Simulation summary

| Formula | Space group | System | Method | Remark | Surface energy [J/m²] |
|---|---|---|---|---|---|
| MnCa3O4 | C2/m | (101)-oriented surface | r2SCAN+U | - | 0.76 |
| Al2ZnTe2Se2 | C2 | (001)-oriented surface | r2SCAN+rVV10 | - | 0.57 |
| Ni2Cr2Ti2O9 | P-3c1 | (10-14) surface | r2SCAN+U | - | 1.68 |
| Cu2SiS3 | Cmc21 | (110) surface, 16.3 Å film | LDA | doubtful: it includes the strain energy of another functional's geometry | 0.59 |
| VAlO3 | P21/m | (100) surface, 19.6 Å film | vdW-DF2 | not the ground state; doubtful: it includes the strain energy of another functional's geometry | 1.49 |
| PbCl2-type BaBrCl | - | (100)-oriented surface, terminated by Cl over Br | r2SCAN+rVV10 | - | 0.39 |
| CuAsSe | Pnma | (201)-oriented surface | r2SCAN | - | 0.44 |
| K2In(HF2)S2 | C2221 | (100) surface | r2SCAN+rVV10 | - | 0.48 |
| CoNi2Be3 | P-3m1 | (10-13) surface, no spin | r2SCAN | - | 3.18 |
| Li2AlO4B | P21/c | (100)-oriented surface, terminated by O over Li | r2SCAN | - | 0.89 |
| CuNi | P63/mmc | (10-11)-oriented surface, terminated by half a plane of Cu over Ni | r2SCAN | - | 2.03 |
| Au2Sb3Xe2F19 | P-1 | (01-1)-oriented surface, terminated by half a plane of F over F, half a plane of F and Sb | r2SCAN+rVV10 | - | 0.15 |
| Ni4YAs2 | P42/mnm | (001)-oriented surface, 3.7-Å-thick slab | HSE06 | doubtful: it includes the strain energy of another functional's geometry | 1.49 |
| Cd7Ag | P-6m2 | (10-13)-oriented surface | PBEsol | - | 0.62 |
| Al8Au5La2Si2 | Cmmm | (170)-oriented surface, terminated by AlSi over Al | r2SCAN | - | 1.24 |
| Sr3SiO | Pnma | (121) surface | r2SCAN+rVV10 | - | 0.81 |
| Sn2GaIn6 | C2/m | (100)-oriented surface, 12.4-Å-thick slab | BEEF-vdW | doubtful: it includes the strain energy of another functional's geometry | 0.36 |
| PdVTi2 | Fm-3m | (331)-oriented surface | r2SCAN | - | 2.12 |
| MoGeSi | P4/nmm | (100)-oriented surface, 6.8-Å-thick slab | r2SCAN+SOC | doubtful: it includes the strain energy of another functional's geometry | 2.12 |
| ordered In0.75Ga1.25O3 | Cm | (010)-oriented surface | r2SCAN | - | 1.58 |
| TbCsP4O12 | P21 | (100)-oriented surface, terminated by O over O and P | r2SCAN | - | 0.50 |
| Nb4W3Mo2 | P-3m1 | (10-10) surface, 3.9 Å film | r2SCAN+SOC | doubtful: it includes the strain energy of another functional's geometry | 3.12 |
| Cs3SI | Pnma | (001)-oriented surface | r2SCAN | - | 0.14 |
| Rh3Ge | I4/mcm | (101) surface | r2SCAN | - | 1.84 |